{"formula": "Y2VO4(AsO4)", "sg": "I-4m2", "xc": "DFT-r2SCAN", "elastic modulus c11 [GPa]": 250, "elastic modulus c12 [GPa]": 44.7, "elastic modulus c13 [GPa]": 90.9, "elastic modulus c33 [GPa]": 326, "elastic modulus c44 [GPa]": 57.2, "elastic modulus c66 [GPa]": 18.5}
{"formula": "Ru6Zr5Y", "sg": "Cmmm", "xc": "DFT-r2SCAN", "elastic modulus c11 [GPa]": 283, "elastic modulus c12 [GPa]": 154, "elastic modulus c13 [GPa]": 97.9, "elastic modulus c22 [GPa]": 282, "elastic modulus c23 [GPa]": 96.6, "elastic modulus c33 [GPa]": 338}
{"formula": "Ni6TaZr", "sg": "P-6m2", "xc": "DFT-r2SCAN", "elastic modulus c11 [GPa]": 360, "elastic modulus c12 [GPa]": 149, "elastic modulus c13 [GPa]": 138, "elastic modulus c33 [GPa]": 382, "elastic modulus c44 [GPa]": 66.8}
{"formula": "IrK2Rb2O4", "sg": "C2/m", "xc": "DFT-r2SCAN", "elastic modulus c44 [GPa]": 15.7, "elastic modulus c55 [GPa]": 18.5, "elastic modulus c66 [GPa]": 13.7, "elastic modulus c15 [GPa]": 6.2, "elastic modulus c25 [GPa]": 5.2, "elastic modulus c35 [GPa]": 17.0}
{"formula": "Al8Pt3Y3", "sg": "C2/m", "xc": "DFT-r2SCAN", "elastic modulus c46 [GPa]": -13.0}
{"formula": "Sr3Ru4Ga4", "sg": "I-43m", "xc": "DFT-r2SCAN", "elastic modulus c11 [GPa]": 140, "elastic modulus c12 [GPa]": 61.8, "elastic modulus c44 [GPa]": 43.8}
{"formula": "Ti10VBi5", "sg": "I422", "xc": "DFT-r2SCAN", "elastic modulus c11 [GPa]": 184, "elastic modulus c12 [GPa]": 75.3, "elastic modulus c13 [GPa]": 45.1, "elastic modulus c33 [GPa]": 162, "elastic modulus c44 [GPa]": 38.4, "elastic modulus c66 [GPa]": 71.6}
{"formula": "Ga2PbO4", "sg": "Ama2", "xc": "DFT-r2SCAN", "elastic modulus c44 [GPa]": 24.2, "elastic modulus c55 [GPa]": 38.1, "elastic modulus c66 [GPa]": 33.2}